Calculated properties

Compound; Symmetry; System; Method; Remark; Result
Hf₃ZrC₂; R3̄m, No. 166; -; r2SCAN+rVV10; -; "elongation of the equilibrium shape 1; flatness of the equilibrium shape 1.28; mean surface energy of the equilibrium shape 2.25 J/m²; formation energy of a 5 nm particle -0.436 eV per atom"
Mg₃PuN₄; P2/c, No. 13; -; r2SCAN shifted to the HSE06 gap; -; "refractive index at 589 nm (along a) 2.60; refractive index at 589 nm (along b) 3.29; refractive index at 589 nm (perpendicular to the ab plane) 3.56"
AgTa₄S₈; Pm, No. 6; -; r2SCAN+rVV10; metallic, and in good metals electrons carry most of the heat; "bulk over shear modulus 1.87; longitudinal sound speed 3.91 km/s; transverse sound speed 2.18 km/s; mean sound speed 2.43 km/s; Debye temperature 269 K; minimum lattice thermal conductivity 0.63 W/(m K)"
Zr2TaPd9; P4/mmm; -; DFT-r2SCAN; -; site moments (Ta) 0.30 μB
thortveitite-type zinc pyrophosphate; -; Eu_{Zn} defect, at the chemical potential limit most favorable to the defect; r2SCAN with HSE06 band edges; -; "formation energy with Fermi level at valence band top (charge +1) -1.79 eV; formation energy with Fermi level at valence band top (charge 0) 1.56 eV; formation energy with Fermi level at valence band top (charge -1) 7.68 eV"
GeS; P63mc; at 300 K; r2SCAN+rVV10; -; "lattice thermal conductivity within one 100 nm grain (a) 4.7 W/(m K); lattice thermal conductivity within one 100 nm grain (b) 4.7 W/(m K); lattice thermal conductivity within one 100 nm grain (c) 1.3 W/(m K)"
ZnSbF₅; P2₁/c, No. 14; -; DFT-r2SCAN; -; highest polar longitudinal frequency 571 cm-1
cubic CdSe(110)/tetragonal InGaAs₂(112) [zincblende (110)] interface, coincidence cell 2; -; -; r2SCAN+rVV10 with HSE06 band edges; not checked against measurements; "valence offset (film less substrate) -0.97 eV; conduction offset (film less substrate) -0.14 eV"
NaBaTiNbO₆; F4̄3m, No. 216; -; DFT-HSE06; -; calculated band gap 3.05 eV
Ac₂ZrP₂N₆; R3̄m, No. 166; -; r2SCAN + SOC; -; "valence spin splitting 0.00 meV; valence spin splitting coefficient α 0.00 eV Å; conduction spin splitting 0.00 meV; conduction spin splitting coefficient α 0.00 eV Å"
C14H28CuN2O12S2; P-1; -; r2SCAN+rVV10; -; calculated least direct gap 1.82 eV
K2LiIrF6; Fm-3m; -; DFT-r2SCAN; -; "mean Bader basin volume (K) 17.4 Å³; mean Bader basin volume (Li) 2.9 Å³; mean Bader basin volume (Ir) 13.3 Å³; mean Bader basin volume (F) 13.3 Å³"